Computed values

Compound & Symmetry & Functional & Result \\
\hline
AgAuTi$_4$ & Cmmm, #65 & HSE06 hybrid DFT & unit-cell volume (12 atoms) 203.4 Å³; volume per atom 16.95 Å³ \\
Bi$_2$Ga$_5$Sb$_3$ & R3m, #160 & PET-OMat-S (machine-learned potential) & cell volume V (hexagonal axes) 945.5 Å³; number of formula units Z 3; volume per atom 31.52 Å³ \\
BiIrTh & F$\bar{4}$3m, #216 & DFT (PBEsol) & cell volume V 310.3 Å³; number of atoms in the cell 12; volume per atom 25.86 Å³ \\
B$_3$N$_5$OSi$_2$ & Cm, #8 & r2SCAN meta-GGA & cell volume V (44 atoms) 519.2 Å³ \\